First-principles data

| Formula | Symmetry | System | Theory | Result |
|---|---|---|---|---|
| Sr$_2$InNbO$_6$ | P2$_1$/c, monoclinic | mobile electrons | HSE06+SOC | peak thermoelectric power factor per relaxation time at room temperature 9.1 ×10¹⁰ W/(m K² s); peak thermoelectric power factor per relaxation time at 600 K 19 ×10¹⁰ W/(m K² s); peak thermoelectric power factor per relaxation time at 900 K 21 ×10¹⁰ W/(m K² s) |
| Ag$_6$IF$_{12}$ | R$\bar{3}$, rhombohedral | - | r2SCAN meta-GGA | cell volume per atom 16.0 Å³ per atom |
| In$_2$TeSe | Cm, monoclinic | uniaxially strained by +3% along [010] | r2SCAN+D3(BJ) | ΔE vs. the undeformed cell 3.569 meV atom⁻¹; uniaxial stress (tension positive) 1.273 GPa |
| PrRhSn | P$\bar{6}$2m, hexagonal | - | r2SCAN meta-GGA | average on-site force constant of Pr 93 N/m; average on-site force constant of Rh 81 N/m; average on-site force constant of Sn 115 N/m |